Calculated properties

CsCl-type VRu by PBE => unit-cell volume (Z = 1) 27.09 Å³
P (No. 11) by HSE06 => unit-cell volume (20 atoms) 516.6 Å³
B2 MgAg by PBEsol => unit-cell volume (Z = 1) 35.43 Å³, volume per atom 17.72 Å³
Heusler YAu2In (Fm-3m) by r2SCAN => unit-cell volume 335.8 Å³, number of atoms in the cell 16
RbKNaSb (No. 187) by PBEsol => unit-cell volume 307.3 Å³, number of formula units Z 2
RbKO (Pnma) by r2SCAN => unit-cell volume 255.2 Å³, number of atoms in the cell 12
WP6O9 (P63/mmc) by r2SCAN => unit-cell volume (32 atoms) 416.6 Å³, volume per atom 13.02 Å³
Ag2AuSbTe4 (No. 121) by HSE06 => unit-cell volume 526.1 Å³, number of atoms in the cell 16
Rb23Pb8Sc15O30 (No. 2) by r2SCAN+rVV10 => unit-cell volume 1754 Å³, number of atoms in the cell 76
Cu by LDA => unit-cell volume (4 atoms) 43.89 Å³, volume per atom 10.97 Å³
Zr2Ti2Se3S5 (No. 8) by r2SCAN+D3(BJ) => unit-cell volume 527.9 Å³, number of formula units Z 2
WCo4Cu (No. 216) by EAM (force field) => unit-cell volume (24 atoms) 296.0 Å³, volume per atom 12.33 Å³
CdI2 (No. 164) by LDA => unit-cell volume 821.2 Å³, number of formula units Z 8
SrMnWO6 (No. 149) by PBEsol => unit-cell volume (Z = 1) 118.9 Å³
Pt3Li2 (No. 12) by PBEsol => unit-cell volume 138.2 Å³, number of atoms in the cell 10
Mg4Hg2SeTe5 (Cm) by PBEsol => unit-cell volume 781.7 Å³, number of formula units Z 2, volume per atom 32.57 Å³
VNi2Al3 (No. 123) by PBEsol => unit-cell volume (6 atoms) 74.74 Å³
hexagonal perovskite Ba5Nb4O15 by r2SCAN => unit-cell volume (Z = 1) 345.8 Å³, volume per atom 14.41 Å³
ordered RbI1.75Cl0.25 (No. 38) by r2SCAN => unit-cell volume (24 atoms) 1194 Å³
Sc2Ti2C3 (No. 166) by r2SCAN => unit-cell volume (hexagonal axes, Z = 3) 276.2 Å³
PbGe3Si6 (No. 44) by HSE06 => unit-cell volume 450.0 Å³, number of atoms in the cell 20
SrMnPtAs2 (No. 22) by MACE-MPA-0 (machine-learned potential) => unit-cell volume 419.1 Å³, number of atoms in the cell 20
Mg2ScZn (No. 99) by r2SCAN => unit-cell volume (4 atoms) 81.52 Å³
CsCuZrS3 (Cmcm) by r2SCAN => unit-cell volume 579.1 Å³, number of atoms in the cell 24